Simulation summary

Compound & Case & Method & Remark & Result \\
\hline
film of Ti$_{2}$AlN(0001) on Xe(111) & - & r2SCAN+rVV10 with HSE06 band edges & this method failed a lab check: a barrier's change between two metals on one substrate & electron Schottky barrier 3.38 eV; hole Schottky barrier 3.59 eV \\
film of HfTe$_{3}$(001) on CaTe(100) & - & r2SCAN+rVV10 with HSE06 band edges & this method failed a lab check: a barrier's change between two metals on one substrate & electron Schottky barrier 2.13 eV; hole Schottky barrier -0.10 eV \\
HfTe$_{2}$/ML α-In$_{2}$Se$_{3}$ (octahedral In down) contact & - & r2SCAN+rVV10 with HSE06 band edges & this method failed a lab check: a barrier's change between two contacts, against spectra & electron Schottky barrier -0.133 eV; hole Schottky barrier 1.67 eV \\
Ru(11$\bar{2}$0)/ML α-In$_{2}$Se$_{3}$ (tetrahedral In down) contact & - & r2SCAN+rVV10 with HSE06 band edges & the sheet didn't stay whole; this method failed a lab check: a barrier's change between two contacts, against spectra & electron Schottky barrier 0.21 eV; hole Schottky barrier 1.328 eV \\
AuPb$_{2}$/GaN(0001) metal-semiconductor junction & - & r2SCAN with HSE06 band edges & this method failed its lab check & electron Schottky barrier 0.60 eV; hole Schottky barrier 2.55 eV \\
ReB$_{2}$/GaN(000$\bar{1}$) metal-semiconductor junction & - & r2SCAN with HSE06 band edges & this method failed its lab check & electron Schottky barrier 1.12 eV; hole Schottky barrier 2.03 eV \\
Re(0001) deposited on β-silicon nitride-structured Si$_{3}$N$_{4}$(0001) & - & r2SCAN+rVV10 with HSE06 band edges & - & electron Schottky barrier 3.94 eV \\
Pt$_{2}$Ge/Si(001) metal-semiconductor junction & - & r2SCAN with HSE06 band edges & - & electron Schottky barrier 0.673 eV; hole Schottky barrier 0.446 eV \\
Ce(001) deposited on LiYF$_{4}$(101) & - & r2SCAN+rVV10 with HSE06 band edges & - & electron Schottky barrier 2.62 eV \\
Ru(0001) on PbF2(110) (fluorite structure) & - & r2SCAN+rVV10 with HSE06 band edges & - & electron Schottky barrier 2.35 eV \\
interfacial Ge_In in TiN(001)/InP(001) & 1.43×10¹⁴/cm² & DFT (r2SCAN) & a nearly equal site gives another shift; the Fermi level reaches a band edge; an idealized interface; this method failed its lab check on Si and Ge & electron Schottky barrier height 0.02 eV; hole barrier height 1.01 eV \\
film of Ni$_{3}$Sn$_{4}$(001) on InGaP$_{2}$(001) [zincblende (100)] & - & r2SCAN+rVV10 with HSE06 band edges & this method failed a lab check: a barrier's change between two metals on one substrate & electron Schottky barrier 0.974 eV; hole Schottky barrier 0.807 eV \\
film of Cu(100) on SiGe(110) & - & r2SCAN+rVV10 with HSE06 band edges & this method failed a lab check: a barrier's change between two metals on one substrate & electron Schottky barrier 0.798 eV; hole Schottky barrier 0.210 eV \\
Fd-3m TiW(111) [bcc (111)] on P4/nmm LaCuOSe(100) & - & r2SCAN+rVV10 with HSE06 band edges & this method failed a lab check: a barrier's change between two metals on one substrate & electron Schottky barrier 1.25 eV; hole Schottky barrier 1.37 eV \\
film of Pd$_{2}$Si(10$\bar{1}$0) on AlGaN$_{2}$(010) [wurtzite (10-10)] & - & r2SCAN+rVV10 with HSE06 band edges & this method failed a lab check: a barrier's change between two metals on one substrate & electron Schottky barrier 1.97 eV; hole Schottky barrier 2.42 eV \\
film of PdHg(101) on RuSb$_{2}$(010) & - & r2SCAN+rVV10 with HSE06 band edges & this method failed a lab check: a barrier's change between two metals on one substrate & electron Schottky barrier -0.0633 eV; hole Schottky barrier 0.585 eV \\